First-principles data

At the r²SCAN with spin–orbit coupling level, n-type conduction in Ba1 O7 Te2 Zn1 in Ama2, orthorhombic shows a S at carrier concentration 1e+18 cm⁻³ and T = 600 K of -664 uV/K, a S at carrier concentration 1e+19 cm⁻³ and T = 600 K of -465 uV/K, a S at carrier concentration 1e+20 cm⁻³ and T = 600 K of -266 uV/K and a S at carrier concentration 1e+21 cm⁻³ and T = 600 K of -69 uV/K.
According to r²SCAN with spin–orbit coupling, electrons in NdAuGe in P63mc (remark: The undoped crystal's own electrons and holes change the coefficient by 10 μV/K or more up to 10²¹ per cm³ at 300 K, up to 10²¹ at 600 K and up to 10²¹ at 900 K, and the second set's often at heavier doping and lower temperature too. Those values hang on the overlap, and on giving electrons and holes the same relaxation time. r2SCAN can close a real gap) has a S at carrier concentration 1e+18 cm⁻³ and T = 600 K of -13 uV/K, a S at carrier concentration 1e+19 cm⁻³ and T = 600 K of -13 uV/K, a S at carrier concentration 1e+20 cm⁻³ and T = 600 K of -14 uV/K and a S at carrier concentration 1e+21 cm⁻³ and T = 600 K of -24 uV/K.
At the r²SCAN with spin–orbit coupling level, mobile holes (h⁺) in C2 Cs1 N5 in C2/c, monoclinic (remark: The holes are so heavy that they may hop rather than move in bands, which the calculation assumes) shows a S at carrier concentration 1e+18 cm⁻³ and T = 600 K of 789 uV/K, a S at carrier concentration 1e+19 cm⁻³ and T = 600 K of 590 uV/K, a S at carrier concentration 1e+20 cm⁻³ and T = 600 K of 392 uV/K and a S at carrier concentration 1e+21 cm⁻³ and T = 600 K of 190 uV/K.
At the HSE06 with spin–orbit coupling level, mobile holes (h⁺) in calciotantite (CaTa4O11) shows a S at carrier concentration 1e+18 cm⁻³ and T = 600 K of 695 uV/K, a S at carrier concentration 1e+19 cm⁻³ and T = 600 K of 497 uV/K, a S at carrier concentration 1e+20 cm⁻³ and T = 600 K of 308 uV/K and a S at carrier concentration 1e+21 cm⁻³ and T = 600 K of 155 uV/K.
At the HSE06 with spin–orbit coupling level, n-type conduction in F12 Mg1 Sb2 in P-1, triclinic shows a S at carrier concentration 1e+18 cm⁻³ and T = 600 K of -550 uV/K, a S at carrier concentration 1e+19 cm⁻³ and T = 600 K of -354 uV/K, a S at carrier concentration 1e+20 cm⁻³ and T = 600 K of -169 uV/K and a S at carrier concentration 1e+21 cm⁻³ and T = 600 K of -45 uV/K.
According to r²SCAN with spin–orbit coupling, n-type conduction in CuH10C10P2O2I in C2, monoclinic has a S at carrier concentration 1e+18 cm⁻³ and T = 600 K of -721 uV/K, a S at carrier concentration 1e+19 cm⁻³ and T = 600 K of -523 uV/K, a S at carrier concentration 1e+20 cm⁻³ and T = 600 K of -324 uV/K and a S at carrier concentration 1e+21 cm⁻³ and T = 600 K of -125 uV/K.
According to HSE06 with spin–orbit coupling, electrons in SrHI in P4/nmm has a S at carrier concentration 1e+18 cm⁻³ and T = 600 K of -556 uV/K, a S at carrier concentration 1e+19 cm⁻³ and T = 600 K of -360 uV/K, a S at carrier concentration 1e+20 cm⁻³ and T = 600 K of -183 uV/K and a S at carrier concentration 1e+21 cm⁻³ and T = 600 K of -68 uV/K.
At the r²SCAN with spin–orbit coupling level, electrons in Tl2HgSnSe4 in I-42m (remark: The undoped crystal's own electrons and holes change the coefficient by 10 μV/K or more up to 10¹⁸ per cm³ at 900 K, and the second set's often at heavier doping and lower temperature too. Those values hang on the gap, and on giving electrons and holes the same relaxation time. r2SCAN usually makes a gap too narrow. HSE06 gives these bands a gap of 0.91 eV) shows a S at carrier concentration 1e+18 cm⁻³ and T = 600 K of -603 uV/K, a S at carrier concentration 1e+19 cm⁻³ and T = 600 K of -408 uV/K, a S at carrier concentration 1e+20 cm⁻³ and T = 600 K of -217 uV/K and a S at carrier concentration 1e+21 cm⁻³ and T = 600 K of -70 uV/K.
According to r²SCAN with spin–orbit coupling, mobile holes (h⁺) in F1 Ga1 O4 S1 in C2/c, monoclinic has a S at carrier concentration 1e+18 cm⁻³ and T = 600 K of 742 uV/K, a S at carrier concentration 1e+19 cm⁻³ and T = 600 K of 543 uV/K, a S at carrier concentration 1e+20 cm⁻³ and T = 600 K of 348 uV/K and a S at carrier concentration 1e+21 cm⁻³ and T = 600 K of 171 uV/K.
According to r²SCAN with spin–orbit coupling, mobile holes (h⁺) in Cu2 S4 Sn1 Zn1 in I-4, tetragonal (remark: The undoped crystal's own electrons and holes change the coefficient by 10 μV/K or more up to 10¹⁸ per cm³ at 600 K and up to 10¹⁹ at 900 K, and the second set's often at heavier doping and lower temperature too. Those values, of which some even have their sign reversed, hang on the gap, and on giving electrons and holes the same relaxation time. r2SCAN usually makes a gap too narrow. HSE06 gives these bands a gap of 1.32 eV) has a S at carrier concentration 1e+18 cm⁻³ and T = 600 K of 371 uV/K, a S at carrier concentration 1e+19 cm⁻³ and T = 600 K of 490 uV/K, a S at carrier concentration 1e+20 cm⁻³ and T = 600 K of 303 uV/K and a S at carrier concentration 1e+21 cm⁻³ and T = 600 K of 135 uV/K.
According to r²SCAN with spin–orbit coupling, n-type conduction in Ni2In-type SrF2 in P63/mmc, hexagonal has a S at carrier concentration 1e+18 cm⁻³ and T = 600 K of -503 uV/K, a S at carrier concentration 1e+19 cm⁻³ and T = 600 K of -308 uV/K and a S at carrier concentration 1e+20 cm⁻³ and T = 600 K of -131 uV/K.
According to r²SCAN with spin–orbit coupling, holes in ZrTiO4 in P1 has a S at carrier concentration 1e+18 cm⁻³ and T = 600 K of 739 uV/K, a S at carrier concentration 1e+19 cm⁻³ and T = 600 K of 541 uV/K, a S at carrier concentration 1e+20 cm⁻³ and T = 600 K of 345 uV/K and a S at carrier concentration 1e+21 cm⁻³ and T = 600 K of 165 uV/K.